DFT results

rhombohedral CoFe$_{3}$Ta$_{2}$ (R$\bar{3}$m), double counting: fixed, kelvin: 600 / r2SCAN+DMFT at 600 K with a fixed double counting / DMFT magnetic-ion character of the band-edge states (lesser of the two edge values, 0 if there is no gap or a broad band defines it) 0.00 %
orthorhombic strontium magnesium fluoride (SrMgF$_{4}$) (Cmc2$_{1}$), H$_{i}$ center / DD-RSH-CAM / trap level E$_{t}$ − E$_{v}$ (+/-) 9.40 eV / trap depth E$_{c}$ − E$_{t}$ (+/-) 3.97 eV
NiPd6Ag2 (Fmmm) / r²SCAN / product of resistivity and electron mean free path along the least favourable axis 13.3 ×10⁻¹⁶ Ω m² / current spin polarization 27 %
trigonal Ba$_{3}$O$_{9}$Pd$_{2}$Sc (P$\bar{3}$m1) / r²SCAN / μ_Pd 0.15 μB
Mn2BiSb3 (Fmm2) / PBEsol+DMFT / max. long-lived d moment (PM state) 3.319 μB / largest instantaneous d-shell magnetic moment 3.517 μB
tetragonal Ge$_{2}$Mn$_{2}$U (I4/mmm) / MS0 / spin polarisation of the electronic states near the Fermi level 68.18 % / largest atomic spin magnetic moment 2.126 μB
monoclinic BF$_{6}$InSn (C2) / r2SCAN+rVV10 / effective mass of electrons in the layer plane 1.1 m_0 / electron effective mass for density of states calculations 1.9 m_0 / conduction-band effective DOS at 300 K 6.5e+19 cm^-3 / energy distance from the lowest conduction band to the next 0.97 eV / valence-band hole effective mass 1.0 m_0 / in-plane hole effective mass 2.5 m_0
tetragonal Al$_{3}$Rh$_{2}$Ru (P4/mmm), neutral Rh$_{Ru}$ center, 24 atoms per supercell, pure elements as reference / LDA (remark: doubtful: it includes the strain energy of another functional's geometry) / E$_{form}$ -1.02 eV
stannite-type copper cadmium tin selenide / r2SCAN, harmonic / highest phonon frequency calculated with r2SCAN 237 cm⁻¹ / ω$_{min}$ at cell-doubling q-points (r2SCAN, negative if imaginary) 39 cm⁻¹ / r2SCAN first phonon gap ω$_{top}$/ω$_{bottom}$ (no gap = 1) 1.13 / single-axis r.m.s. atomic displacement √⟨u²⟩ of Sn at T = 0 K (r2SCAN meta-GGA) 0.0392 Å / Sn phonon band center from r2SCAN 137 cm⁻¹ / r²SCAN average force constant of tin 170 N/m
MgCdTe2 (P3m1), Ni on Mg's site / r2SCAN+rVV10 with HSE06 band edges / zero-phonon line energy E$_{ZPL}$ for capture of a hole by the defect with charge -1 1.48 eV / d$_{FC}$ (hole capture, initial charge state -1) 0.17 eV / mean phonon energy of the q → q + 1 hole-capture transition with q = -1 20 meV / lower bound on the Huang–Rhys factor S for hole capture in charge state -1 8.7 / classical nonradiative hole-trapping barrier (defect charge -1 before capture) 2.47 eV / emission peak energy for radiative hole capture in charge state -1 1.31 eV
tetragonal BiLaO$_{4}$ (I4$_{1}$/a) / r²SCAN / low-frequency dielectric constant 35.9
hexagonal lutetium scandate (LuScO$_{3}$) (P6$_{3}$cm) / r²SCAN / lattice vibrational free energy at 50 K 64 meV per atom / lattice vibrational free energy at 100 K 62 meV per atom / lattice vibrational free energy at 200 K 53 meV per atom / lattice vibrational free energy at 298 K 37 meV per atom / lattice vibrational free energy at 600 K -50 meV per atom / lattice vibrational free energy at 1000 K -222 meV per atom
hexagonal MgMoN$_{2}$ (P6$_{3}$/mmc), +1% uniaxial strain parallel to [11$\bar{2}$0] / CHGNet 0.3.0+D3(BJ) (machine-learned potential) / ΔE vs. the undeformed cell 0.601 meV per atom / σ$_{uniaxial}$ (tensile > 0) 1.949 GPa
orthorhombic Ca$_{5}$Ga$_{2}$In$_{2}$ (Cmce) / r²SCAN / unscreened free-carrier plasma energy ħω_p 2.73 eV / minimum unscreened plasma energy over polarizations 2.21 eV / lowest plasmon frequency 11.16 eV / −ε$_{1}$/ε$_{2}$ at 633 nm 0.16 / solar absorptance at zero transmittance 40 % / T$_{lum}$ (film thickness 10 nm) 31 %
tetragonal Au$_{3}$GaTe$_{4}$ (I$\bar{4}$2m) / PBEsol / DOS within ~0.2 eV of E$_{F}$ 0.530 states/eV per atom / Hill-averaged shear modulus G$_{H}$ 11.48 GPa / VRH-averaged elastic modulus E 32.41 GPa / single-crystal elastic constant C11 67.20 GPa / single-crystal elastic constant C12 57.62 GPa / single-crystal elastic constant C13 56.24 GPa
Sr3OsO6 (P-1) / r²SCAN / d$_{NN}$(Os–O) 1.91 Å / d$_{NN}$(Sr–O) 2.38 Å
monoclinic B$_{2}$F$_{3}$Gd$_{3}$O$_{6}$ (C2/c), at 300 kelvin / r²SCAN / lattice thermal conductivity κ$_{L}$ in the a direction 1.8 W/m-K / lattice thermal conductivity κ$_{l}$ in the b direction 1.9 W/m-K / κ$_{L}$ along c 2.1 W/m-K
monoclinic Cu$_{2}$GeS$_{3}$(010) on cubic InP(110) / r2SCAN+rVV10 / separation work 0.72 J m⁻² / smallest cross-interface atomic separation 2.16 Å / interface dipole potential step ΔV 0.81 eV
monoclinic HfTe$_{3}$(001) on hexagonal Pt$_{2}$B(0001) / r2SCAN+rVV10 / separation work 1.56 J m⁻² / smallest cross-interface atomic separation 2.68 Å / Φ(HfTe$_{3}$) − Φ(Pt$_{2}$B) -0.59 eV
KLaTi2O6 (C2/m), +2% uniaxial strain along [010] / r²SCAN / mean atomic volume 17.1 Å³ per atom
tetragonal Ga$_{3}$Rh$_{4}$Ti (P4/mmm) / r²SCAN / Ga 4p orbital occupancy per atom 2.2 / barycentre of the filled part of the Ga 4p band referenced to the Fermi energy -4.61 eV
monoclinic AsCd$_{2}$P$_{3}$Si$_{2}$ (C2) / PBEsol / lowest zone-centre optic mode frequency (negative when imaginary) 57.81 cm⁻¹
orthorhombic Sr$_{3}$P$_{4}$(100) on hexagonal WSe$_{2}$(0001) / r2SCAN+rVV10 / separation work 0.167 J m⁻² / smallest cross-interface atomic separation 3.29 Å / interface dipole potential step ΔV -0.00851 eV
cubic MoV (Pm$\bar{3}$m), superlattice period 1 + 1 / PET-OMAD-S (machine-learned potential) / B$_{0}$ 215 GPa
hexagonal Al$_{3}$Sb$_{3}$Y$_{10}$ (P$\bar{6}$2m) / r²SCAN / ħω_p 1.63 eV / rms electron group velocity at E$_{F}$ 2.29 ×10⁵ m/s / ρ$_{0λ}$ product 46.0 ×10⁻¹⁶ Ω m² / min. plasma freq. 1.37 eV / maximum Drude plasma frequency 1.74 eV / resistivity–mean free path product along the best axis 41.7 ×10⁻¹⁶ Ω m²
tetragonal Ag$_{4}$CaMg$_{2}$ (I4/mmm) / r²SCAN / theoretical E$_{g}$ 0.00 eV
Ni2Si (Pmmn) / r²SCAN / unscreened free-carrier plasma energy ħω_p 4.30 eV / minimum unscreened plasma energy over polarizations 2.95 eV / lowest plasmon frequency 20.47 eV / −ε$_{1}$/ε$_{2}$ at 633 nm 0.10 / solar absorptance at zero transmittance 44 % / T$_{lum}$ (film thickness 10 nm) 26 %; vs expt.: Ni2Si (Pnma): plasma energy = 2.4 eV (optical)
cubic AlAuIrZr (F$\bar{4}$3m) / mBEEF / DOS within ~0.2 eV of E$_{F}$ 0.535 states/eV per atom / mean magnitude of the group velocity on the Fermi surface 5.178 10⁵ m/s
hexagonal Co$_{2}$IrNi (P$\bar{6}$m2), (11$\bar{2}$0) slab, t$_{film}$ = 3.9 Å / PBEsol+DMFT / max. long-lived d moment (PM state) 1.577 μB / largest instantaneous d-shell magnetic moment 1.882 μB / mass enhancement factor 4.693
cubic As$_{3}$Pd (Im$\bar{3}$) / r²SCAN / lowest principal value of ρ$_{e}$-ph at 300 K from the r2SCAN functional 63.28 micro-ohm cm / resistivity ratio of the least conductive to the most conductive direction at the r2SCAN level 1.00 / r2SCAN electron-phonon resistivity at 77 K in the Ziman approximation 9.98 micro-ohm cm / r2SCAN relative temperature coefficient of the electron-phonon resistivity, d(ln ρ)/dT, at 300 K 0.362 % per K / Drude momentum relaxation time at T = 300 K calculated with r²SCAN 7.1 fs / r2SCAN plasma frequency 3.29 eV
orthorhombic CrPd$_{2}$ (Pnma) / r²SCAN / average Bader volume of Cr 10.9 Å^3 / average Bader volume of Pd 16.7 Å^3
half-Heusler TmNiSb(110) on cubic AlP(110) / r2SCAN+rVV10 / separation work 1.51 J m⁻² / smallest cross-interface atomic separation 2.33 Å / interface dipole potential step ΔV -0.93 eV